formula, space group, method, result
Cu₂Ga₂S₃Se, C2, DFT-r2SCAN, unit-cell volume 309.3 Å³; number of formula units Z 2; volume per atom 19.33 Å³
AlIn₂SbSe₆, C2/c, r2SCAN+rVV10, unit-cell volume (Z = 4) 1201 Å³
Ca₄N₄Si, P1̄, DFT-r2SCAN, unit-cell volume 260.3 Å³; number of atoms in the cell 18
AsBa₆Br₄Cl₂Sb, I4/mmm, TM, unit-cell volume (28 atoms) 1146 Å³